Simulation summary

- Cd2STe (Pmn21), (100) face, 13.1 Å thick: r²SCAN+D3(BJ) specific surface energy 0.42 J/m²
- CaSn2Sb2 (Cmcm), (010) surface: r²SCAN+rVV10 specific surface energy 0.49 J/m²
- ScY2Mg (P4/mmm), (110) face, 5.0 Å thick: HSE06 (remark: doubtful: it includes the strain energy of another functional's geometry) specific surface energy 0.93 J/m²
- Mo8BeCa7Sr4Ba12O48 (Cm), (010) face: r²SCAN specific surface energy 1.61 J/m²